Computed values

We ran r2SCAN+D3(BJ) on GaAlSe2 (gallium aluminum selenide) (space group P-6m2) and found that its volume of the conventional unit cell is 197.8 Å³ and its number of formula units Z is 2.
We ran DFT (r2SCAN) on Hf3N4 (space group Fd-3m) and found that its volume of the conventional unit cell is 739.2 Å³ and its number of atoms in the cell is 56.
When intermetallic RuNi (space group R-3m) is calculated with DFT (LDA), the unit cell volume (hexagonal axes, Z = 3) is 70.61 Å³ and the volume per atom is 11.77 Å³.
We ran optB86b-vdW on GaNb4S8 (gallium niobium sulfide) (space group F-43m) and found that its unit-cell volume (52 atoms) is 995.8 Å³.
When Al2S3 (aluminum sulfide) (space group R-3m) is calculated with r2SCAN+D4, the unit-cell volume (hexagonal axes, Z = 3) is 276.8 Å³.
We ran DFT (r2SCAN) on YAu4Si2 (yttrium gold silicide) (space group Cmmm) and found that its cell volume (Z = 2) is 255.2 Å³.
We ran r2SCAN+rVV10 on BaRu2Sb2 (barium ruthenium antimonide) (space group P4/nmm) and found that its unit cell volume (Z = 2) is 227.4 Å³.
We ran DFT (r2SCAN) on TaW3Rh2 (space group Cmmm) and found that its cell volume V is 185.3 Å³ and its number of atoms in the cell is 12.
When intermetallic TaNbRu (space group I4mm) is calculated with DFT (r2SCAN), the unit cell volume is 99.05 Å³ and the number of atoms in the cell is 6.
We ran DFT (r2SCAN) on CsCN (space group Pmmn) and found that its volume of the conventional unit cell (6 atoms) is 188.8 Å³.
We ran DFT-PBEsol on hcp Ni and found that its unit cell volume is 20.79 Å³ and its number of atoms in the cell is 2.
When LaY3PSbBi2 (space group Pm) is calculated with hybrid DFT (HSE06), the unit cell volume is 238.8 Å³ and the number of formula units Z is 1.